Computed values

According to r2SCAN+U, Sr2YGaCr2O7 (space group #46) has a gap slope with pressure of -21.9 meV/GPa, a theoretical gap slope with log volume of 2.37 eV, a theoretical least direct gap slope with log volume of 2.21 eV, a log moment slope with log volume of 0.47 and a hydrostatic bulk modulus of 108 GPa. At the r2SCAN+rVV10 level, orthorhombic GeS2 (space group #43) shows a gap slope with pressure of -6.4 meV/GPa, a theoretical gap slope with log volume of 0.13 eV, a theoretical least direct gap slope with log volume of 0.26 eV and a hydrostatic bulk modulus of 20.2 GPa. Experiment gives GeS2 (amorphous) a bulk modulus of 13.5 GPa. At the r2SCAN level, Gd2(CN2)NBr (space group #65) shows a gap slope with pressure of 2.3 meV/GPa, a theoretical gap slope with log volume of -0.20 eV, a theoretical least direct gap slope with log volume of -0.20 eV, a log moment slope with log volume of 0.02 and a hydrostatic bulk modulus of 87.8 GPa. According to r2SCAN+rVV10, C12H22CaO14 (space group #5) has a gap slope with pressure of -9.6 meV/GPa, a theoretical gap slope with log volume of 0.24 eV, a theoretical least direct gap slope with log volume of -0.05 eV and a hydrostatic bulk modulus of 25.0 GPa. At the r2SCAN level, Cu3GaAl2Se6 (space group #5) shows a gap slope with pressure of 69.9 meV/GPa, a theoretical gap slope with log volume of -4.99 eV, a theoretical least direct gap slope with log volume of -4.99 eV and a hydrostatic bulk modulus of 71.3 GPa. According to r2SCAN, La2InO2 (space group #139) has a gap slope with pressure of 17.1 meV/GPa, a theoretical gap slope with log volume of -0.94 eV, a theoretical least direct gap slope with log volume of -0.34 eV, a log moment slope with log volume of 0.05 and a hydrostatic bulk modulus of 54.8 GPa. According to r2SCAN, KCrOsO6 (space group P312) has a gap slope with pressure of -11.3 meV/GPa, a theoretical gap slope with log volume of 0.46 eV, a theoretical least direct gap slope with log volume of 0.35 eV, a log moment slope with log volume of 0.22 and a hydrostatic bulk modulus of 40.5 GPa. At the r2SCAN level, CsCr5Se8 (space group #12) shows a gap slope with pressure of -31.2 meV/GPa, a theoretical gap slope with log volume of 1.59 eV, a theoretical least direct gap slope with log volume of 0.65 eV, a log moment slope with log volume of 0.41 and a hydrostatic bulk modulus of 51.1 GPa. According to r2SCAN+rVV10, C3H6NNaO4 (space group #14) has a gap slope with pressure of -66.9 meV/GPa, a theoretical gap slope with log volume of 1.62 eV, a theoretical least direct gap slope with log volume of 1.54 eV and a hydrostatic bulk modulus of 24.2 GPa. At the r2SCAN+rVV10 level, NbOCl3 (space group #136) shows a gap slope with pressure of -50.8 meV/GPa, a theoretical gap slope with log volume of 0.81 eV, a theoretical least direct gap slope with log volume of 0.44 eV and a hydrostatic bulk modulus of 15.9 GPa. According to r2SCAN, anti-K2NiF4-type Ca4As2O has a gap slope with pressure of -21.8 meV/GPa, a theoretical gap slope with log volume of 1.36 eV, a theoretical least direct gap slope with log volume of 1.10 eV and a hydrostatic bulk modulus of 62.4 GPa. According to r2SCAN+U+rVV10, CsVI3 (space group #194) has a gap slope with pressure of -51.9 meV/GPa, a theoretical gap slope with log volume of 0.85 eV, a theoretical least direct gap slope with log volume of 0.86 eV, a log moment slope with log volume of 0.07 and a hydrostatic bulk modulus of 16.5 GPa. At the r2SCAN level, KBS2O8 (space group #130) shows a gap slope with pressure of 115 meV/GPa, a theoretical gap slope with log volume of -2.94 eV, a theoretical least direct gap slope with log volume of -2.94 eV and a hydrostatic bulk modulus of 25.5 GPa. According to r2SCAN, YAl7N8 (space group #8) has a gap slope with pressure of 32.3 meV/GPa, a theoretical gap slope with log volume of -6.07 eV and a hydrostatic bulk modulus of 188 GPa. At the r2SCAN+U level, langbeinite-type Cs2Ni2Mo3O12 shows a gap slope with pressure of -36.0 meV/GPa, a theoretical gap slope with log volume of 1.80 eV, a theoretical least direct gap slope with log volume of 1.67 eV, a log moment slope with log volume of -0.01 and a hydrostatic bulk modulus of 50.0 GPa. According to r2SCAN+U, FeO (space group #15) has a gap slope with pressure of 26.9 meV/GPa, a theoretical gap slope with log volume of -4.27 eV, a theoretical least direct gap slope with log volume of -4.37 eV, a log moment slope with log volume of 0.10 and a hydrostatic bulk modulus of 159 GPa. In the lab, FeO (magnesiowustite, Fm-3m) shows a bulk modulus of 152 GPa (isothermal).